Simulation summary

Within HSE06+D3, H₂HgF₄ (#12) is found to have a cell volume V of 166.4 Å³, a number of formula units Z of 2 and a volume per atom of 11.89 Å³.
Within rev-vdW-DF2, WSeBr₂I₂ (#1) is found to have a cell volume V of 395.6 Å³ and a number of formula units Z of 2.
Within r²SCAN+rVV10, Rb₂UTe₂Se (#12) is found to have a cell volume V of 897.4 Å³ and a number of atoms in the cell of 24.
Within PET-OMAD-S (machine-learned potential), aluminum arsenide is found to have a cell volume V of 183.2 Å³ and a number of atoms in the cell of 8.
Within GFN1-xTB (tight binding), In₄NAs₃ (#160) is found to have a cell volume V (hexagonal axes, Z = 3) of 591.5 Å³.
PbSi₅Ge₃C₃ (#8) was studied in r2SCAN, where its cell volume V (Z = 2) equals 400.6 Å³.
Ga₃InAlN₅ (#160) was studied in PET-OMat-S (machine-learned potential), where its cell volume V (hexagonal axes) equals 304.0 Å³, its number of formula units Z equals 3 and its volume per atom equals 10.13 Å³.
Within EAM (force field), Pd₃Cu₂ (#166) is found to have a cell volume V (hexagonal axes) of 207.4 Å³ and a number of formula units Z of 3.
Sc₃VRu₄ (#166) was studied in PBEsol, where its cell volume V (hexagonal axes) equals 362.9 Å³ and its number of formula units Z equals 3.
Within PET-OMat-S (machine-learned potential), rammelsbergite (NiAs2) (Pnnm) is found to have a cell volume V (6 atoms) of 99.38 Å³ and a volume per atom of 16.56 Å³.
Within r2SCAN, BaLi4P2 (R-3m) is found to have a cell volume V (hexagonal axes, Z = 3) of 401.1 Å³.
Within MACE-MPA-0+D3(BJ) (machine-learned potential), In₄Se₃S (#156) is found to have a cell volume V of 236.6 Å³ and a number of formula units Z of 1.
Within r²SCAN+rVV10, SnCl2 (P-3m1) is found to have a cell volume V (Z = 1) of 88.77 Å³.
Na₄SeS (#123) was studied in PBEsol, where its cell volume V equals 145.5 Å³, its number of formula units Z equals 1 and its volume per atom equals 24.24 Å³.
RhSi2 (Fm-3m) was studied in HISS, where its cell volume V equals 174.7 Å³ and its number of atoms in the cell equals 12.
Within PET-MAD-S 1.6 (machine-learned potential), ordered PbZn₀.₅Hg₀.₅Te₂ (#10) is found to have a cell volume V (8 atoms) of 242.1 Å³.
Within PBEsol, Mg5Pd4Ni (P4/mmm) is found to have a cell volume V of 151.3 Å³ and a number of formula units Z of 1.
LiTaSe₂ (#160) was studied in r2SCAN, where its cell volume V (hexagonal axes, Z = 3) equals 216.7 Å³.
PtNiGe₂Si₂ (#166) was studied in HSE06, where its cell volume V (hexagonal axes, Z = 3) equals 281.1 Å³.
YV₃O₆ (#146) was studied in r²SCAN+D3(BJ), where its cell volume V (hexagonal axes, 30 atoms) equals 321.9 Å³ and its volume per atom equals 10.73 Å³.
Within r²SCAN+rVV10, CoSbSe (#198) is found to have a cell volume V of 214.0 Å³ and a number of atoms in the cell of 12.
MgIn2P2 (R-3m) was studied in PET-OMat-S (machine-learned potential), where its cell volume V (hexagonal axes) equals 350.4 Å³, its number of formula units Z equals 3 and its volume per atom equals 23.36 Å³.
Within r²SCAN+rVV10, YPtSb (F-43m) is found to have a cell volume V (12 atoms) of 282.2 Å³ and a volume per atom of 23.52 Å³.
Within PBEsol, Sc₂Co₆Zn₁₁ (#8) is found to have a cell volume V (38 atoms) of 511.1 Å³.